Y2TiAl3 [R-3m], wavelength: 555, thickness: 10
functional: PBEsol, from the optical spectrum
plasma frequency ωp of the free electrons: 2.52 eV

LiZnGa [P63/mmc]
functional: r2SCAN, from the optical spectrum
plasma frequency ωp of the free electrons: 7.05 eV

GePdSc [Pnma, no. 62]
functional: r2SCAN, from the optical spectrum
plasma frequency ωp of the free electrons: 3.19 eV

Ba4Mo5O15 [P4/m], wavelength: 555, thickness: 200
functional: PBEsol, from the optical spectrum
plasma frequency ωp of the free electrons: 4.56 eV

In6PbTe2 [I4mm, no. 107]
functional: r2SCAN, from the optical spectrum
plasma frequency ωp of the free electrons: 4.58 eV

Mg3Sn [I4/mmm], wavelength: 180, thickness: 10
functional: PBE, from the optical spectrum
plasma frequency ωp of the free electrons: 6.10 eV

BaCuSn2 [Cmcm, no. 63]
functional: r2SCAN+rVV10, from the optical spectrum
plasma frequency ωp of the free electrons: 4.20 eV

AsHfI2Zr [P3m1, no. 156], wavelength: 633, thickness: 10
functional: r2SCAN, from the optical spectrum
plasma frequency ωp of the free electrons: 3.39 eV

HgI4 [C2/c]
functional: r2SCAN+rVV10, from the optical spectrum
plasma frequency ωp of the free electrons: 4.25 eV

PbTh2N2 [I4/mmm], wavelength: 633, thickness: 10
functional: r2SCAN, from the optical spectrum
plasma frequency ωp of the free electrons: 4.16 eV

Pd2Si2Sr [P4/nmm, no. 129], wavelength: 633, thickness: 10
functional: PBEsol, from the optical spectrum
plasma frequency ωp of the free electrons: 5.06 eV

GaGeLiPd [Pbam, no. 55], wavelength: 800, thickness: 10
functional: r2SCAN, from the optical spectrum
plasma frequency ωp of the free electrons: 2.85 eV

Ba2PdTe4 [Immm, no. 71]
functional: r2SCAN+rVV10, from the optical spectrum
plasma frequency ωp of the free electrons: 3.73 eV

Ra3BaPt2 [R3m], wavelength: 633, thickness: 10
functional: r2SCAN, from the optical spectrum
plasma frequency ωp of the free electrons: 2.55 eV

AuCsRb [Cmcm, no. 63]
functional: r2SCAN, from the optical spectrum
plasma frequency ωp of the free electrons: 1.81 eV